Simulation summary

DFT-r2SCAN run on HfPd2Au in P4/mmm finished: real part ε1 of the complex permittivity for 633 nm light = 8.0, imaginary part of the relative permittivity at 633 nm = 18
DFT-HSE06 run on SrRhTeO6 in P-31c finished: high-frequency dielectric constant ε∞ = 4.10, index of refraction (n) = 2.03, birefringence magnitude = 0.414, sub-bandgap reflectance = 0.115, αel = 15.4 Å³ per formula unit
DFT-HSE06 run on MgV2S6 in C2/m finished: theoretical E_gap = 1.5 eV
DFT-r2SCAN run on Ca2Ag7Al12 in P-6 finished: theoretical E_gap = 0.0 eV
r2SCAN+rVV10 run on Na2Cu2PuTe4 in C2/m finished: volume = 27 Å³/atom
HSE06 + spin-orbit coupling run on SrBi6O4(PO4)4 in P-1, holes (remark: The holes are so heavy that they may hop rather than move in bands, which the calculation assumes) finished: thermoelectric power at 900 K and a carrier density of 1e+18 cm⁻³ = 816 μV/K, thermoelectric power at 900 K and a carrier density of 1e+19 cm⁻³ = 618 μV/K, thermoelectric power at 900 K and a carrier density of 1e+20 cm⁻³ = 420 μV/K, thermoelectric power at 900 K and a carrier density of 1e+21 cm⁻³ = 222 μV/K
DFT-r2SCAN run on KZnP in P63/mmc finished: r2SCAN electronic dielectric constant = 6.86
DFT-r2SCAN run on La3RhGa3Sn2 in P-62m finished: bulk modulus B0 = 63 GPa
DFT-r2SCAN run on BiAlGeO5 in Pbam finished: second-order elastic constant C44 = 76.5 GPa, second-order elastic constant C55 = 101 GPa, second-order elastic constant C66 = 107 GPa
DFT-r2SCAN run on perovskite SrIrO3 in Pnma finished: magnetic moment = 0.2 μB/atom
r2SCAN with HSE06 band edges run on LaTa3O9 in Pnma, Ta_La (remark: further charges may be stable) finished: photoluminescence linewidth at 300 K for recombination of a valence-band hole with the defect in charge state +1 = 0.65 eV
r2SCAN+DMFT at 600 K with a fixed double counting run on TiMn in Pm-3m finished: PM-phase bandgap Eg in the DMFT calculation of optical spectra = 0.0 eV, reflectivity at 5000 nm (DMFT) = 95 %, DMFT solar absorptance of a flat surface = 39 %
DFT-r2SCAN run on ZrVNi in Amm2 finished: Zr 4d electron count per atom (filled states) = 3.2, occupied Zr 4d band center relative to the Fermi level = -1.90 eV, V 3d electron count per atom (filled states) = 4.0, occupied V 3d band center relative to the Fermi level = -1.48 eV, Ni 3d electron count per atom (filled states) = 8.8, occupied Ni 3d band center relative to the Fermi level = -2.33 eV
DFT-r2SCAN run on Ba2HfTaO6(110) surface in Fm-3m finished: γ_surf = 1.5 J m-2
DFT-r2SCAN run on Ti3Sn(100) surface in Pm-3m, outermost layer 2 Ti, subsurface TiSn and, on the other side, outermost layer TiSn, subsurface 2 Ti finished: surface energy averaged over both terminations = 1.65 J m-2, directionally averaged mean tensile surface stress f = 2.3 N/m
r2SCAN+U run on lutetium nickelate in P21/c, evaluated at temperature T = 600 K finished: third- to second-order force ratio F3/F2 in percent at classical thermal displacements = 22, four-phonon scattering as a percentage of all scattering of heat-carrying phonons = 13, percentage contribution of tunneling to thermal conductivity = 21
r2SCAN+rVV10 run on La6GeSi2Br3 in C2/m finished: average Bader volume of La = 25.2 Å3, average Bader volume of Ge = 36.4 Å3, average Bader volume of Si = 35.9 Å3, average Bader volume of Br = 34.4 Å3
HSE06+D3(BJ) run on beta-As2Te3 in R-3m, +0.8% biaxial strain in the (0001) plane finished: theoretical min. direct gap = 0.242 eV, strain energy Es = 1.053 meV atom⁻¹, average of the two in-plane principal stresses (tension taken as positive) = 0.806 GPa; vs expt.: unstrained As2Te3 (monoclinic, C2/m): band gap 1.0 eV (0 K)
r2SCAN+rVV10 run on C36H36Fe2O2S2Sn in P1 finished: electric field gradient (EFG) Vzz at tin nuclei = 12.6 ×10²¹ V/m², Sn quadrupolar asymmetry parameter ηQ = 0.83
DFT-HSE06 run on CuHg2InSe4 in Cm finished: theoretical E_gap = 0.2 eV
DFT-r2SCAN run on half-Heusler titanium nickel tin(111) surface, spin-restricted finished: γ_surf = 1.9 J m-2
DFT-r2SCAN run on KZn4(BO3)3 in P2/c, evaluated at temperature T = 300 K finished: third- to second-order force ratio F3/F2 in percent at classical thermal displacements = 16
DFT-r2SCAN run on Ca3Pd2Ga7 in R-3m finished: maximum ρλ over the transport axes = 15.7 ×10⁻¹⁶ Ω m²
PET-OMat-S (machine-learned potential) run on Mg5Ni in P4/mmm finished: lowest optical phonon frequency at Γ (imaginary shown as negative) = 94.87 1/cm